Computed values

When Co4Fe9Si3 (space group Fm-3m, cubic) is calculated with DFT-r2SCAN, the magnetic moment per formula unit is 27.27 μB.
We ran DFT (LDA) on CoMgCl3I (space group P1, triclinic) (remark: another spin order may be lower) and found that its magnetic moment is 3.0 μB/formula unit.
We ran PBE+U on Fe2La2BaO7 (space group I4/mmm, tetragonal) and found that its net magnetic moment is 0.00 μB/formula unit.
When AlSb (space group P63/mmc) is calculated with r²SCAN+rVV10, the net magnetic moment per formula unit is 0.00 μB.
When SnCo2Zr (space group I4/mmm, tetragonal) is calculated with DFT-r2SCAN (remark: another spin order may be lower), the net moment is 2.0 μB/formula unit.
When Zn2VIO7 (space group Pc) is calculated with DFT-r2SCAN, the total magnetic moment per formula unit is 0.00 μB.
When V2AgSb3 (space group P-4m2, tetragonal) is calculated with DFT-PBEsol (remark: another spin order may be lower), the magnetic moment per formula unit is 1.97 μB.
When SnZnNaSb (space group P2_1, monoclinic) is calculated with DFT-r2SCAN, the magnetic moment per formula unit is 0.00 μB.